{"formula": "Tl2ReTcS4", "sg": "R-3", "xc": "r²SCAN+rVV10", "net moment [μB/formula unit]": 0.00}
{"formula": "HfMnPt2", "sg": "P4/mmm", "xc": "PBEsol+SOC", "remark": "other calculations of this phase find no net moment", "net moment [μB/formula unit]": 2.92}
{"formula": "Pb2InTaO6", "sg": "R3", "xc": "r²SCANh", "net moment [μB/formula unit]": 0.00}
{"formula": "CsRbBa3Mo3Re2O20", "sg": "C2", "xc": "DFT-r2SCAN", "net moment [μB/formula unit]": 0.00}
{"formula": "Co2B", "sg": "I4/mcm", "xc": "DFT (LDA)", "net moment [μB/formula unit]": 2.02}
{"formula": "FeTe2O5Cl", "sg": "P21/c", "xc": "r²SCAN+U+rVV10", "net moment [μB/formula unit]": 0.00}
{"formula": "CoPd3", "sg": "Pm-3m", "xc": "r²SCAN+rVV10", "net moment [μB/formula unit]": 3.32}
{"formula": "CoPt3Ni12", "sg": "P4/mmm", "xc": "TM", "remark": "another spin order may be lower", "net moment [μB/formula unit]": 11.28}
{"formula": "NdGeSi", "sg": "Cmcm", "xc": "v2-sregTM", "remark": "another spin order may be lower", "net moment [μB/formula unit]": 3.23}
{"formula": "Li2CrCl4", "sg": "C2/c", "xc": "r²SCAN+U", "net moment [μB/formula unit]": 0.00}
{"formula": "Fe2Co2Ni3", "sg": "Cmmm", "xc": "BEEF-vdW", "remark": "another spin order may be lower", "net moment [μB/formula unit]": 10.58}
{"formula": "Fe2GaO4", "sg": "Imma", "xc": "WC", "net moment [μB/formula unit]": 0.47}
{"formula": "Ba3Sn2(BO3)3Br", "sg": "C2221", "xc": "r²SCAN+rVV10", "net moment [μB/formula unit]": 0.00}
{"formula": "NiRh2Sb2Te4", "sg": "Pmn21", "xc": "DFT-r2SCAN", "net moment [μB/formula unit]": 0.00}
{"formula": "FeCo2PtN", "sg": "P4/mmm", "xc": "DFT-HSE06", "net moment [μB/formula unit]": 7.25}
{"formula": "LuBi2O4Br", "sg": "P4/mmm", "xc": "DFT-PBE", "net moment [μB/formula unit]": 0.00}
{"formula": "CsMg(N3)3", "sg": "R-3m", "xc": "DFT-r2SCAN", "net moment [μB/formula unit]": 0.00}
{"formula": "AcCuTeO6", "sg": "P312", "xc": "r²SCAN+D3(BJ)", "remark": "other calculations of this phase find no net moment", "net moment [μB/formula unit]": 2.00}
{"formula": "Fe4IrCoGe2", "sg": "P-4m2", "xc": "PBEsol+SOC", "remark": "another spin order may be lower", "net moment [μB/formula unit]": 9.88}
{"formula": "Li2Ce4N4S3", "sg": "I4/mmm", "xc": "r²SCAN+rVV10", "net moment [μB/formula unit]": 0.00}
{"formula": "ZnCoCr4O8", "sg": "F-43m", "xc": "r²SCAN+U", "net moment [μB/formula unit]": 0.00}
{"formula": "CaScTe2", "sg": "P-3m1", "xc": "DFT-r2SCAN", "net moment [μB/formula unit]": 0.00}
{"formula": "ZnP4O11", "sg": "P21/c", "xc": "DFT-r2SCAN", "net moment [μB/formula unit]": 0.00}
{"formula": "CsAgCl2", "sg": "I4/mcm", "xc": "DFT-r2SCAN", "net moment [μB/formula unit]": 0.00}